C1 Ga1 Nb1 Zr1 (space group P-3m1, #164); PET-MAD-S 1.6 (machine-learned potential); volume of the unit cell 125.4 Å³; number of atoms in the cell 8
FeS (space group P63/mmc); PBEsol; volume of the unit cell 46.76 Å³; number of formula units Z 2; volume per atom 11.69 Å³
tantalum tungsten nitride (TaWN) (space group P31m, #157); PBEsol; volume of the unit cell (Z = 3) 113.5 Å³
palladium aluminum germanide (Pd8AlGe2) (space group Immm, #71); r2SCAN; volume of the unit cell 329.8 Å³; number of formula units Z 2
As1 Si1 Sr1 Zn2 (space group I4mm, #107); HSE06; volume of the unit cell 205.4 Å³; number of atoms in the cell 10
In2 Pd4 Sb2 Ti3 Zr1 (space group C2, #5); MACE-MPA-0+D3(BJ) (machine-learned potential); volume of the unit cell 469.5 Å³; number of formula units Z 2
BaCaC2O6 (space group R-3m); PBEsol+D3(BJ); volume of the unit cell (hexagonal axes) 408.1 Å³; number of formula units Z 3; volume per atom 13.60 Å³
calcium magnesium fluoride (CaMg3F8) (space group Immm, #71); r2SCAN; volume of the unit cell 289.5 Å³; number of formula units Z 2; volume per atom 12.06 Å³